TiS (space group P63/mmc) was studied in DFT (PBEsol), where its cell volume V (4 atoms) equals 57.11 Å³.
In3P2Sb (space group Cmc2_1) was studied in hybrid DFT (HSE06), where its conventional cell volume (24 atoms) equals 685.0 Å³ and its volume per atom equals 28.54 Å³.
Cr3Ru7 (space group C2/m) was studied in DFT (r2SCAN), where its unit cell volume (20 atoms) equals 260.5 Å³.
Within DFT (PBEsol), AgZr2Au3 (space group P4/mmm) is found to have a cell volume (Z = 1) of 110.6 Å³.
Within DFT (r2SCAN), TiO2 (space group P6222) is found to have a unit cell volume of 177.2 Å³ and a number of formula units Z of 3.
Within MACE-MPA-0 (machine-learned potential), B5P3As2 (space group R3m) is found to have a volume of the conventional unit cell (hexagonal axes) of 376.8 Å³, a number of atoms in the cell of 30 and a volume per atom of 12.56 Å³.
Within DFT (r2SCAN), Hf2TaCN2 (space group I4mm) is found to have a unit cell volume of 138.3 Å³, a number of atoms in the cell of 12 and a volume per atom of 11.52 Å³.
Within DFT (r2SCAN), MgPd2Sn2 (space group Pmmn) is found to have a volume of the unit cell (Z = 2) of 197.0 Å³.
Within DFT (r2SCAN), K2Bi2Ta2WO12 (space group R-3) is found to have a cell volume (hexagonal axes) of 726.8 Å³, a number of atoms in the cell of 57 and a volume per atom of 12.75 Å³.
Ga4Se3S (space group Cm) was studied in PET-MAD-S 1.6+D3(BJ) (machine-learned potential), where its cell volume equals 756.1 Å³, its number of formula units Z equals 4 and its volume per atom equals 23.63 Å³.
RhCo9 (space group Amm2) was studied in DFT (PBE), where its unit cell volume equals 225.6 Å³ and its number of atoms in the cell equals 20.
Within PET-OMAD-S (machine-learned potential), GaScN2 (space group P-3m1) is found to have a volume of the unit cell (12 atoms) of 123.4 Å³.